Simulation summary

formula; symmetry; method; remark; magnetic moment [μB per formula unit]
ThTeSe; No. 62; r2SCAN; -; 0.00
UIr2Si2; No. 129; r2SCAN; -; 0.00
Al4SiC2; No. 227; r2SCAN; -; 0.00
K3Zn8Sb6As2; No. 139; r²SCAN+rVV10; -; 0.00
Cu2MgIn2S5; No. 20; vdW-DF-cx; -; 0.00
MgCd3Se4; No. 215; r²SCAN+rVV10; -; 0.00
strontium copper oxychloride (Sr2CuO2Cl2); No. 139; r2SCAN; -; 0.00
Nb8Mn5Fe3; No. 221; LDA; another spin order may be lower; 2.29
Al2VO4; No. 59; HSE06; -; 0.00
RhSn; No. 62; PBEsol; -; 0.00
ZrPdAuZn; No. 129; PBE; -; 0.00
Sn2V2CGe3; No. 25; HSE06; "doubtful: the cell isn't fully relaxed; another spin order may be lower"; 3.58
ScU3Co6Ge2; No. 156; r2SCAN; "doubtful; another spin order may be lower"; 3.34
Sb4Te3Se3; No. 26; HSE06+D3; -; 0.00
Mg5ZnO6; C2/m; HSE06; -; 0.00
CrFeN2; No. 156; r2SCAN; another spin order may be lower; 5.74